Calculations on RhAcSr$_3$O$_6$ (No. 167) with r²SCAN yield a m$_e$* of 3.80 m_e.

With PBEsol, we obtain for Nb$_2$GaAlO$_8$ (No. 8) (-0.5% uniaxial strain along [001]) (remark: doubtful) a m$_e$* of 1.42 m_e.

With MS2, we obtain for KNaMgTe2 (I-4m2) a m$_e$* of 0.24 m_e.

Calculations on Ag$_2$SrF$_4$ (No. 12) with r²SCAN yield a m$_e$* of 0.65 m_e.

Calculations on C$_5$F$_2$BrI$_2$N (No. 14) with r2SCAN+D3(BJ) yield a m$_e$* of 1.89 m_e.

Calculations on C7H13N5 (P-1) with r2SCAN+rVV10 yield a m$_e$* of 8.40 m_e.

Calculations on C32H30Cl4N4O4 (P-1) with r2SCAN+rVV10 yield a m$_e$* of 3.90 m_e.

Calculations on C$_{10}$H$_{16}$BrCuN$_4$Se$_2$ (No. 15) with r2SCAN+rVV10 yield a m$_e$* of 4.50 m_e.

Calculations on ZnCu$_2$SiTe$_2$S$_2$ (No. 5) with r2SCAN, without spin-orbit coupling, over all directions yield a m$_e$* of 0.20 m_e.

With PBEsol, we obtain for Be2Cd3SSe4 (I-4m2) (+3% biaxial strain in the (001) plane, other dimensions held) a m$_e$* of 0.11 m_e.

Calculations on LiPAsN (No. 24) with r²SCAN yield a m$_e$* of 0.41 m_e.

Calculations on BiCdBaK$_2$Sb (No. 26) with r2SCAN+rVV10 yield a m$_e$* of 0.09 m_e.

Calculations on RbSbCl2F2 (P2/c) with r2SCAN+rVV10 yield a m$_e$* of 1.20 m_e.

With rVV10, we obtain for ZrTeClI (No. 160) a m$_e$* of 0.80 m_e.

Calculations on Pb3I4Br2 (R-3m) with r2SCAN+rVV10 yield a m$_e$* of 0.46 m_e.

Calculations on SiP$_2$O$_6$F$_2$ (No. 147) (-0.75% biaxial strain in the (0001) plane) with HSE06+D3 yield a m$_e$* of 0.54 m_e.

Calculations on TiZr$_3$Se$_8$ (No. 166) with r2SCAN+rVV10 yield a m$_e$* of 0.63 m_e.

Calculations on NaBTiO$_4$ (No. 82) with r²SCAN yield a m$_e$* of 4.54 m_e.

With PBEsol, we obtain for AuCsTe (No. 63) a m$_e$* of 0.45 m_e.

Calculations on PtBi$_6$PbI$_{12}$ (No. 148) with r2SCAN+rVV10 yield a m$_e$* of 0.87 m_e.

With AM05, we obtain for Al$_2$K$_2$SeS$_3$ (No. 8) (remark: doubtful) a m$_e$* of 0.40 m_e.

With r2SCAN+rVV10, we obtain for Rb3BrCl2 (Immm) a m$_e$* of 0.42 m_e.

Calculations on Cd$_2$Na$_2$CsCl$_7$ (No. 139) with r2SCAN+rVV10 yield a m$_e$* of 0.50 m_e.

With r2SCAN+D4, we obtain for CH$_2$ClI (No. 33) a m$_e$* of 1.37 m_e.

With r2SCAN+rVV10, we obtain for Fr2SbCl5 (I4mm) a m$_e$* of 1.20 m_e.

Calculations on Cs2NaLiSe2 (P-4m2) with r²SCAN yield a m$_e$* of 0.28 m_e.

Calculations on C4H6LiN3O6 (P-1) with r2SCAN+rVV10 yield a m$_e$* of 3.30 m_e.

Calculations on ZrSnPtS6 (P3m1) with r2SCAN-L yield a m$_e$* of 0.63 m_e.

With r²SCAN, we obtain for MoAgNaO$_4$ (No. 62) a m$_e$* of 0.88 m_e.

Calculations on triclinic AlCu2InSSeTe2 (P1) with HSE06 yield a m$_e$* of 0.16 m_e.

Calculations on MnZn3Te2Se2 (Cmm2) with LDA (remark: not the ground state) yield a m$_e$* of 0.68 m_e.

Calculations on monoclinic I2N2Pb (C2/m) with r2SCAN+rVV10 yield a m$_e$* of 0.44 m_e.